Simulation summary

Crystal, Symmetry, Functional, Result
Ag3 P7 Pb1, P2₁/m, DFT (LDA), unit cell volume (22 atoms) 427.9 Å³
antimony, Pm3̄m, TPSS, unit cell volume (1 atom) 29.62 Å³; volume per atom 29.62 Å³
YC12, Fm-3m, OFR2, unit cell volume 381.1 Å³; number of formula units Z 4
As1 Ga3 P2, Imm2, DFT-PBE, unit cell volume 261.0 Å³; number of formula units Z 2
Ag1 Al1 Br3 H1, P1, DFT-PBEsol, unit cell volume 169.2 Å³; number of formula units Z 1
Al8 Au4 La1 Si1, P4mm, DFT-r2SCAN, unit cell volume 262.2 Å³; number of formula units Z 1; volume per atom 18.73 Å³
Nb1 O4 Se1, P1, r2SCAN+rVV10, unit cell volume 1089 Å³; number of atoms in the cell 72; volume per atom 15.13 Å³
Mo3 Ta4 W2, P3̄m1, MS0, unit cell volume 146.9 Å³; number of atoms in the cell 9
Au4 Sc1 V1, P4/mmm, DFT-r2SCAN, unit cell volume (Z = 1) 104.9 Å³
Au1 Cr1 Cu1 O5, P1̄, r2SCAN+U, unit cell volume (64 atoms) 854.4 Å³; volume per atom 13.35 Å³
Ba1 Cu1 S2 Se1 Tb1, Cmcm, DFT-r2SCAN, unit cell volume 590.9 Å³; number of atoms in the cell 24; volume per atom 24.62 Å³
cubic PbZrO3, Pm-3m, DFT-r2SCAN, unit cell volume (5 atoms) 71.97 Å³
SiGa, I-4m2, DFT-PBE, unit cell volume 68.85 Å³; number of atoms in the cell 4
yttrium antimonide, F4̄3m, DFT-PBEsol, unit cell volume 323.3 Å³; number of atoms in the cell 8
TiBi2FeO6, R-3, DFT-PBEsol, "unit cell volume (hexagonal axes, 30 atoms) 362.7 Å³; volume per atom 12.09 Å³"
LaPtGe, I41md, DFT-r2SCAN, unit cell volume 277.9 Å³; number of atoms in the cell 12
Ag1 Mg1 Pd1 Y1, F4̄3m, SevenNet-l3i5 (machine-learned potential), unit cell volume (Z = 4) 326.8 Å³
B2 Ba1 Cu3, P6/mmm, r2SCAN+SOC, unit cell volume (6 atoms) 80.54 Å³; volume per atom 13.42 Å³
Bi2 La2 Sr1, P4/mbm, r2SCAN+rVV10, unit cell volume (Z = 2) 352.9 Å³; volume per atom 35.29 Å³
CmAl₄, Imma, DFT-r2SCAN, unit cell volume 380.6 Å³; number of atoms in the cell 20
Co2 Hf1 Sn1, P4/mmm, PET-OMat-S (machine-learned potential), unit cell volume (Z = 1) 62.60 Å³; volume per atom 15.65 Å³
Ag7 Cs1 S4, P4/n, DFT-r2SCAN, unit cell volume (Z = 4) 1064 Å³
Bi3W2SbO12, P1, r2SCAN+rVV10, unit cell volume 241.9 Å³; number of formula units Z 1; volume per atom 13.44 Å³
body-centered cubic tantalum, -, DFT-PBE, unit cell volume 36.56 Å³; number of atoms in the cell 2
Be1 Li2 O4 Pb1, I4̄, DFT-r2SCAN, unit cell volume 171.2 Å³; number of atoms in the cell 16
rock-salt HgSe, Fm-3m, DFT-r2SCAN, unit cell volume 190.1 Å³; number of atoms in the cell 8; volume per atom 23.76 Å³
CdSnPAs, R3m, PBE+D3(BJ), unit cell volume (hexagonal axes) 327.2 Å³; number of atoms in the cell 12
In2GaTe2Se, P-3m1, r2SCAN+SOC, unit cell volume 161.3 Å³; number of formula units Z 1; volume per atom 26.89 Å³
Al3 Hf2 Rh1, R3̄m, OFR2, "unit cell volume (hexagonal axes, Z = 3) 295.1 Å³"
CsCl-type YRh, -, DFT-PBE, unit cell volume (Z = 1) 40.53 Å³
Ba3 Mg1 Sr6, P2₁/m, DFT-r2SCAN, unit cell volume (20 atoms) 1141 Å³
Br6 Ca1 Rb1 Sb1, P312, optB86b-vdW, unit cell volume (Z = 1) 337.1 Å³